{"formula": "ScCuZn₁₁", "sg": "C2/m, no. 12", "xc": "r2SCAN meta-GGA", "volume of the unit cell [Å³]": 375.2, "number of atoms in the cell": 26}
{"formula": "YCu2As2", "sg": "P-3m1", "xc": "PET-OMat-S (machine-learned potential)", "conventional cell volume (Z = 1) [Å³]": 94.00}
{"formula": "CrB-type CaSi", "sg": "Cmcm", "xc": "RPBE", "cell volume V [Å³]": 195.3, "number of formula units Z": 4}
{"formula": "BaMnCl₆", "sg": "R-3, no. 148", "xc": "DFT (PBE)", "volume of the unit cell (hexagonal axes) [Å³]": 642.5, "number of atoms in the cell": 24}
{"formula": "ordered Sr₀.₅Ca₀.₅Mg₃", "sg": "P4/mmm, no. 123", "xc": "DFT (PBEsol)", "cell volume V [Å³]": 212.3, "number of atoms in the cell": 8}
{"formula": "NiPd", "sg": "P-6m2", "xc": "DFT (PBEsol)", "unit cell volume (2 atoms) [Å³]": 25.51}
{"formula": "La2RuAuIn", "sg": "P21/m", "xc": "r2SCAN meta-GGA", "unit-cell volume (Z = 2) [Å³]": 257.2}
{"formula": "Ag₂SiSe₃", "sg": "P2₁/c, no. 14", "xc": "MACE-MPA-0 (machine-learned potential)", "volume of the unit cell (Z = 4) [Å³]": 603.2}
{"formula": "In5AlP6", "sg": "R3", "xc": "r2SCAN meta-GGA", "unit-cell volume (hexagonal axes) [Å³]": 892.0, "number of atoms in the cell": 36, "volume per atom [Å³]": 24.78}
{"formula": "ordered Mg₀.₅Zn₀.₅Te", "sg": "Cm, no. 8", "xc": "DFT (PBEsol)", "unit cell volume [Å³]": 490.2, "number of atoms in the cell": 16}
{"formula": "columbium", "sg": "Pm-3n, no. 223", "xc": "HSE06 hybrid DFT", "unit cell volume [Å³]": 147.1, "number of atoms in the cell": 8, "volume per atom [Å³]": 18.38}
{"formula": "SnTa2O6", "sg": "C2/c", "xc": "r2SCAN meta-GGA", "volume of the unit cell (Z = 4) [Å³]": 466.9}
{"formula": "AlB2-type MnB2", "sg": "P6/mmm", "xc": "PET-OMat-S (machine-learned potential)", "cell volume [Å³]": 22.64, "number of atoms in the cell": 3}
{"formula": "Ga₂AlP₂As", "sg": "P3m1, no. 156", "xc": "DFT (PBEsol)", "conventional cell volume (Z = 1) [Å³]": 126.2}
{"formula": "Ta5NbN3", "sg": "Cm", "xc": "DFT (PBE)", "unit cell volume [Å³]": 242.9, "number of formula units Z": 2}
{"formula": "sodium hexafluorophosphate", "sg": "Cmc2₁, no. 36", "xc": "r2SCAN meta-GGA", "unit cell volume [Å³]": 393.3, "number of formula units Z": 4, "volume per atom [Å³]": 12.29}
{"formula": "Ba₈Ca₈Mo₇TeF₅₆", "sg": "P1, no. 1", "xc": "r²SCAN+U", "unit-cell volume (Z = 1) [Å³]": 1214}
{"formula": "In₂GaBN₄", "sg": "R3m, no. 160", "xc": "HSE06 hybrid DFT", "unit cell volume (hexagonal axes, 24 atoms) [Å³]": 288.6}
{"formula": "CoNiSi4", "sg": "P4/mmm", "xc": "DFT (PBEsol)", "conventional cell volume (Z = 1) [Å³]": 75.84}
{"formula": "CuFeAlO₄", "sg": "P4₁22, no. 91", "xc": "r²SCAN+U", "unit cell volume (Z = 4) [Å³]": 278.6}
{"formula": "diyttrium tritelluride", "sg": "P2₁/m, no. 11", "xc": "r²SCAN+rVV10", "cell volume (Z = 2) [Å³]": 350.9}
{"formula": "Hg₃Ti₅Br₄Cl₆", "sg": "Cm, no. 8", "xc": "rev-vdW-DF2", "volume of the unit cell (36 atoms) [Å³]": 921.2}
{"formula": "Sc₃Ni₁₃B₂", "sg": "P6/mmm, no. 191", "xc": "r2SCAN meta-GGA", "unit cell volume (18 atoms) [Å³]": 212.4}
{"formula": "Pb₂TiMoO₆", "sg": "I4/m, no. 87", "xc": "DFT-LDA", "conventional cell volume [Å³]": 239.8, "number of formula units Z": 2, "volume per atom [Å³]": 11.99}